[r²SCAN+rVV10] C18H17NO (P-1): elastic constant (C45) = -1.1 GPa, elastic constant (C46) = 0.5 GPa, elastic constant (C56) = -0.1 GPa
[r2SCAN] Tm-124 (Ba₂TmCu₄O₈): elastic constant (C11) = 295 GPa, elastic constant (C12) = 77.4 GPa, elastic constant (C13) = 115 GPa, elastic constant (C22) = 150 GPa, elastic constant (C23) = 55.5 GPa, elastic constant (C33) = 204 GPa
[r2SCAN] SrIn2Sn (P21/m): elastic constant (C11) = 40.0 GPa, elastic constant (C12) = 33.1 GPa, elastic constant (C13) = 25.4 GPa, elastic constant (C22) = 51.6 GPa, elastic constant (C23) = 32.2 GPa, elastic constant (C33) = 61.7 GPa
[r2SCAN] TiRuSi (P-62m): elastic constant (C11) = 375 GPa, elastic constant (C12) = 139 GPa, elastic constant (C13) = 163 GPa, elastic constant (C33) = 266 GPa, elastic constant (C44) = 121 GPa
[r²SCAN+U] CsK₂Fe₃(P₂O₇)₂Cl (P-1): elastic constant (C24) = 2.5 GPa, elastic constant (C25) = 3.2 GPa, elastic constant (C26) = 9.1 GPa, elastic constant (C34) = 4.1 GPa, elastic constant (C35) = -5.2 GPa, elastic constant (C36) = -4.4 GPa
[r2SCAN] MgAg8Ga2 (C2/m): elastic constant (C46) = -3.9 GPa
[r2SCAN] HfZrNi (Fmmm): elastic constant (C11) = 184 GPa, elastic constant (C12) = 81.6 GPa, elastic constant (C13) = 102 GPa, elastic constant (C22) = 205 GPa, elastic constant (C23) = 130 GPa, elastic constant (C33) = 182 GPa
[r2SCAN] Ba₄Bi₃F₁₇ (P1): elastic constant (C11) = 112 GPa, elastic constant (C12) = 50.9 GPa, elastic constant (C13) = 55.7 GPa, elastic constant (C22) = 107 GPa, elastic constant (C23) = 50.1 GPa, elastic constant (C33) = 102 GPa
[r²SCAN+rVV10] C₈H₈Cl₂N₄ (P-1): elastic constant (C45) = -0.1 GPa, elastic constant (C46) = 0.7 GPa, elastic constant (C56) = 0.8 GPa
[r2SCAN] Pr₂Fe₂O₃S₂ (I4/mmm): elastic constant (C11) = 207 GPa, elastic constant (C12) = 87.2 GPa, elastic constant (C13) = 57.5 GPa, elastic constant (C33) = 107 GPa, elastic constant (C44) = 39.8 GPa, elastic constant (C66) = 70.7 GPa
[r²SCAN+rVV10] Ba₃In₂As₄ (C2/c): elastic constant (C44) = 17.7 GPa, elastic constant (C55) = 20.2 GPa, elastic constant (C66) = 22.5 GPa, elastic constant (C15) = 2.9 GPa, elastic constant (C25) = -0.8 GPa, elastic constant (C35) = -8.1 GPa
[r2SCAN] TaNb₃N (P2/m): elastic constant (C44) = 90.7 GPa, elastic constant (C55) = 112 GPa, elastic constant (C66) = 74.4 GPa, elastic constant (C15) = -6.4 GPa, elastic constant (C25) = 17.0 GPa, elastic constant (C35) = -3.2 GPa
[r2SCAN] Cd5ZnO6 (C2/m): elastic constant (C44) = 52.8 GPa, elastic constant (C55) = 54.7 GPa, elastic constant (C66) = 54.3 GPa, elastic constant (C15) = 0.9 GPa, elastic constant (C25) = -3.9 GPa, elastic constant (C35) = -2.8 GPa
[r²SCAN+rVV10] ScPSe₄ (C2/m): elastic constant (C46) = -3.8 GPa
[r²SCAN+rVV10 and r²SCAN] YBiTe₃ (R3m): elastic constant (C11) = 67.1 GPa, elastic constant (C12) = 18.1 GPa, elastic constant (C13) = 16.4 GPa, elastic constant (C33) = 42.4 GPa, elastic constant (C44) = 18.7 GPa, elastic constant (C14) = -7.9 GPa
[r2SCAN] Cr₃PtB₃ (Cmcm): elastic constant (C11) = 295 GPa, elastic constant (C12) = 98.1 GPa, elastic constant (C13) = 152 GPa, elastic constant (C22) = 269 GPa, elastic constant (C23) = 103 GPa, elastic constant (C33) = 344 GPa